DFT results

cubic SnTe, external pressure of 6 GPa by PBEsol (remark: doubtful) => Grüneisen parameter at 300 K 1.460
KFe$_3$O$_6$ (space group No. 12) by r2SCAN+U => density ρ 3.48 g/cm^3, energy relative to competing phases 100 meV per atom
Na$_4$Sb(PO$_4$)$_3$ (space group No. 155) by r2SCAN+rVV10 => formation energy -2.25 eV per atom
Rh$_2$Te$_3$ (space group No. 148) by PBEsol => constant-volume pressure rise per kelvin at 300 K from DFT-PBEsol 1.52 MPa/K, PBEsol magnitude of the mean linear thermal expansivity at T = 300 K 6.5 ppm/K
Ti4Co7Si3 (space group R-3) by r2SCAN => mean atomic volume 11.9 Å³/atom
Ba$_2$LaBiO$_6$ (space group No. 148) by r2SCAN => density ρ 6.99 g/cm^3, energy relative to competing phases -64 meV per atom, energy of cohesion 5.33 eV per atom
orthorhombic Sr$_2$Ge (space group No. 62) by r2SCAN+rVV10 => electron effective mass for density of states calculations 0.34 mₑ, lightest principal electron mass 0.14 mₑ, m*$_e$ along the heaviest axis 0.62 mₑ, CB to CB+1 separation ΔE at the CBM k-point 0.37 eV, hole density-of-states effective mass 1.74 mₑ, hole effective mass in the lightest direction 0.42 mₑ
FeBe$_2$H$_6$ (space group No. 162), without spin polarization by r2SCAN => density ρ 2.66 g/cm^3, energy of cohesion 2.69 eV per atom
Ta$_2$Cu$_3$Ga (space group No. 194) by PBE => net magnetic moment μ 0.00 μB per atom
Tc$_2$ZnSi$_2$ (space group No. 139) by r2SCAN => formation energy -0.37 eV per atom
BGaP2 (space group P-4m2) by PBEsol => lowest q = 0 optical phonon frequency ν$_{opt}$ (minus sign if imaginary) 162.2 1/cm
W$_2$Pt$_4$Sb (space group No. 123) by r2SCAN => bulk elastic modulus 197 GPa